Formula, Space group, Theory, Result
PdFe, R-3m, PW91, cell volume (hexagonal axes) 83.41 Å³; number of atoms in the cell 6
hexagonal ZrO, -, TM, volume of the conventional unit cell (6 atoms) 77.21 Å³
ordered Nb0.3Ta0.7, C2/m, r²SCAN, unit cell volume 361.3 Å³; number of atoms in the cell 20
CrSr3Se5, P6_3/mcm, r²SCAN, unit-cell volume (Z = 2) 452.2 Å³
Sn2Ca5P6, Pbam, r²SCAN, volume of the conventional unit cell (26 atoms) 620.6 Å³; volume per atom 23.87 Å³
BInN2, I-42d, PET-OMat-S (machine-learned potential), volume of the conventional unit cell (16 atoms) 157.0 Å³; volume per atom 9.815 Å³
K2LiScI6, I4/m, r²SCAN, cell volume V (20 atoms) 767.4 Å³
PtPdMo, Cmmm, BEEF-vdW, unit cell volume 187.3 Å³; number of atoms in the cell 12